Computed values

compound	space group	case	theory	remark	result
TiNiGeSi	Pmn21	-	r²SCAN	-	density of states within about 0.2 eV of the Fermi level 0.280 states/eV per atom
intermetallic Sc2ZrCo3	P4/mmm, no. 123	-	PBEsol+SOC	doubtful	density of states within about 0.2 eV of the Fermi level 0.682 states/eV per atom
Ta3Ir5	Amm2	-	r2SCAN+SOC	-	density of states within about 0.2 eV of the Fermi level 0.501 states/eV per atom
intermetallic ZrAu3	Pmmn, no. 59	-	M06-SX	-	density of states within about 0.2 eV of the Fermi level 0.318 states/eV per atom
tantalum tungsten molybdenum phosphide TaW2MoP4	P3m1, no. 156	-	r²SCAN	-	density of states within about 0.2 eV of the Fermi level 0.419 states/eV per atom
fluorite-type PtSn2	-	(111) plane strained biaxially by +1%	r²SCAN	-	density of states within about 0.2 eV of the Fermi level 0.321 states/eV per atom; mean Fermi velocity 9.214 10⁵ m/s; energy relative to the unstrained cell 1.825 meV/atom; mean in-plane stress, positive in tension 1.337 GPa
ordered Sn0.4Ge0.2Si0.4	R-3m, no. 166	-	GGA-PBEsol	-	density of states within about 0.2 eV of the Fermi level 0.139 states/eV per atom
Y4O	Pm-3m	-	HSE	-	density of states within about 0.2 eV of the Fermi level 1.009 states/eV per atom
tantalum sulfide TaS2	R-3m, no. 166	under uniaxial strain of +2.4% in the [11-20] direction	vdW-DF	-	density of states within about 0.2 eV of the Fermi level 0.565 states/eV per atom
intermetallic Zr2MoPd	P4/mmm, no. 123	-	r²SCAN	-	density of states within about 0.2 eV of the Fermi level 0.612 states/eV per atom; mean Fermi velocity 4.007 10⁵ m/s; Drude plasma energy (mean over directions) 4.299 eV; Drude plasma energy (in the basal plane) 4.366 eV; Drude plasma energy (along c) 4.164 eV; resistivity times mean free path, ρλ (mean over directions) 13.54 10⁻¹⁶ Ω m²
CrRh2	P63/mmc	+2% biaxial strain in the (11-20) plane, other dimensions held	SCAN+rVV10	-	density of states within about 0.2 eV of the Fermi level 0.746 states/eV per atom; energy relative to the unstrained cell 16.99 meV/atom; mean in-plane stress, positive in tension 11.10 GPa
thallium bismuth selenide Tl2Bi2Se5	P-3m1, no. 164	-	LDA	-	density of states within about 0.2 eV of the Fermi level 0.335 states/eV per atom